First-principles data

With DFT-PBEsol, we obtain for CaLaYAg [P4mm] a unit cell volume of 117.5 Å³ and a number of atoms in the cell of 4.

With PET-OMAD-S (machine-learned potential), we obtain for cubic TiRuTe [F4̄3m, #216] a unit cell volume of 224.3 Å³, a number of atoms in the cell of 12 and a volume per atom of 18.69 Å³.

Calculations on MnFeCo2Ni6 [P21/m] with PET-OMat-S (machine-learned potential) yield a volume of the conventional unit cell of 222.6 Å³ and a number of formula units Z of 2.

Calculations on SiGeO4 [P63mc] with rigid-ion Morse (force field) yield a volume of the conventional unit cell (12 atoms) of 226.3 Å³ and a volume per atom of 18.86 Å³.

Calculations on hexagonal vanadium digermanide (VGe₂) [P6₂22, #180] with DFT-PBEsol yield a volume of the unit cell (Z = 3) of 127.9 Å³.

Calculations on MoVS4 [R3m] with rev-vdW-DF2 yield a volume of the conventional unit cell (hexagonal axes) of 311.3 Å³ and a number of atoms in the cell of 18.

Calculations on rhombohedral TiVMoC₂ [R3m, #160] with DFT-PBE yield a unit-cell volume (hexagonal axes) of 168.3 Å³, a number of formula units Z of 3 and a volume per atom of 11.22 Å³.

With r2SCAN+U, we obtain for orthorhombic Sr₃TiTaO₇ [Imm2, #44] a unit-cell volume (Z = 2) of 326.9 Å³.

With PET-MAD-S 1.6 (machine-learned potential), we obtain for monoclinic Ga₃AlN₂P₂ [Cm, #8] a volume of the unit cell of 248.8 Å³, a number of atoms in the cell of 16 and a volume per atom of 15.55 Å³.

With PET-OMat-S (machine-learned potential), we obtain for monoclinic SnSi₇ [Cm, #8] a unit cell volume (16 atoms) of 352.5 Å³.

Calculations on orthorhombic TaCoTe₅ [Cmcm, #63] with rVV10 yield a cell volume V of 760.6 Å³ and a number of atoms in the cell of 28.

With DFT (r2SCAN), we obtain for orthorhombic Fe₄Ag₃Pt₂ [Imm2, #44] a cell volume V (18 atoms) of 265.2 Å³ and a volume per atom of 14.73 Å³.